Computed values

Calculations on WVS2Se2 (P-6m2, no. 187) with r2SCAN+D3(BJ) yield an E$_f$ of -0.86 eV atom⁻¹.

With r2SCAN with spin–orbit coupling, we obtain for GaFe$_3$N (R$\bar{3}$m) an anisotropy constant K of 1.07 MJ/m³ and a magneto-crystalline anisotropy energy E$_{MCA}$ of 0.12 meV per magnetic atom.

With HSE06, we obtain for RuAgF$_6$ (P$\bar{3}$1c) a calculated direct band gap of 2.07 eV.

Calculations on AlGaCo (Pnma) with r2SCAN yield a shear modulus of elasticity of 68.6 GPa, a Young's modulus of 172 GPa, a Poisson's coefficient ν of 0.25, a calculated density of 5.87 g/cm³, an inverse volume compressibility of 112 GPa and a universal elastic anisotropy index of 0.53.

With r2SCAN+rVV10 on a learned potential's paths, we obtain for $\mathrm{V_{Bi}}$ migration in tetradymite (Bi$_2$Te$_2$S) (R$\bar{3}$m) (ion charge: 3, path: the easiest) a diffusion barrier of 1.39 eV.

Calculations on TiZrCuO$_5$ (P2$_1$2$_1$2$_1$) with r2SCAN+U yield a distance to the convex hull of 24 meV/atom and a calculated density of 5.29 g/cm³.

Calculations on CuTlPSe$_3$(100) (P2$_1$/c) with r2SCAN+rVV10 yield a surface ionization potential (IP) of 5.53 eV.

Calculations on hole carriers in C$_{26}$H$_{32}$N$_4$O$_8$Zn (P$\bar{1}$) with HSE06 with spin–orbit coupling (remark: The holes are so heavy that they may hop rather than move in bands, which the calculation assumes) yield a thermoelectric power at 600 K and a carrier density of 1e+18 cm⁻³ of 698 μV K⁻¹, a thermoelectric power at 600 K and a carrier density of 1e+19 cm⁻³ of 499 μV K⁻¹, a thermoelectric power at 600 K and a carrier density of 1e+20 cm⁻³ of 298 μV K⁻¹ and a thermoelectric power at 600 K and a carrier density of 1e+21 cm⁻³ of 71 μV K⁻¹.